Simulation summary

crystal & symmetry & case & functional & E$_{b}$ of one added He atom [eV] & ΔV$_{rel}$(He_i) [Å³] & change in total magnetization of the cell upon insertion of one He atom [Bohr magnetons] \\
\hline
ZrIrGe & Pnma & interstitial He & r²SCAN & -2.85 & 6.0 & 0.00 \\